{"formula": "Lu3Co2Zn", "sg": "P4/mmm", "xc": "HISS", "remark": "doubtful", "cell volume V (6 atoms) [Å³]": 120.6}
{"formula": "Ag₃Pd₅", "sg": "Cmmm", "xc": "DFT-PBEsol", "cell volume V [Å³]": 244.1, "number of formula units Z": 2}
{"formula": "Sc3CoAl3Si2", "sg": "P-62m", "xc": "hybrid DFT (HSE06)", "cell volume V [Å³]": 147.1, "number of atoms in the cell": 9}
{"formula": "TaHfC₂", "sg": "P4/mmm", "xc": "DFT (r2SCAN)", "cell volume V [Å³]": 46.84, "number of atoms in the cell": 4}
{"formula": "ordered AlP₀.₇₅Sb₀.₂₅", "sg": "Amm2", "xc": "PET-OMat-S (machine-learned potential)", "cell volume V [Å³]": 367.7, "number of atoms in the cell": 16}
{"formula": "CuLi₂RbO₂", "sg": "I4mm", "xc": "MACE-MPA-0 (machine-learned potential)", "remark": "doubtful: it relaxed to a cell whose proportions differ from the given one's by over 8%", "cell volume V (Z = 2) [Å³]": 165.3, "volume per atom [Å³]": 13.77}
{"formula": "HfSnGe2O8", "sg": "Cmm2", "xc": "PET-MAD-S 1.6 (machine-learned potential)", "cell volume V [Å³]": 258.7, "number of atoms in the cell": 24}
{"formula": "MoW₂NbS₅Te₃", "sg": "Pm", "xc": "r²SCAN+D3(BJ)", "cell volume V (12 atoms) [Å³]": 251.6, "volume per atom [Å³]": 20.97}
{"formula": "CoRu2", "sg": "Fm-3m", "xc": "DFT-PBEsol", "cell volume V [Å³]": 169.3, "number of formula units Z": 4, "volume per atom [Å³]": 14.11}
{"formula": "VWTiRu", "sg": "F-43m", "xc": "PET-OMAD-S (machine-learned potential)", "cell volume V (16 atoms) [Å³]": 227.5}
{"formula": "In₂ZnGeO₆", "sg": "R3", "xc": "DFT-PBEsol", "cell volume V (hexagonal axes, Z = 3) [Å³]": 337.1}
{"formula": "ZnMg₂SeS₂", "sg": "Cmc2₁", "xc": "DFT (r2SCAN)", "cell volume V (Z = 4) [Å³]": 546.0}
{"formula": "Sc₃TeI₇", "sg": "P3m1", "xc": "vdW-DF-cx", "cell volume V (Z = 1) [Å³]": 386.0, "volume per atom [Å³]": 35.09}
{"formula": "Sn3Si5", "sg": "Cm", "xc": "MACE-MPA-0 (machine-learned potential)", "cell volume V [Å³]": 407.8, "number of formula units Z": 2}
{"formula": "SnThK₂Te₄", "sg": "P2/m", "xc": "r²SCAN+rVV10", "cell volume V (Z = 1) [Å³]": 295.8}
{"formula": "PbAc2I2", "sg": "R-3m", "xc": "r²SCAN+rVV10", "cell volume V (hexagonal axes, Z = 3) [Å³]": 664.8}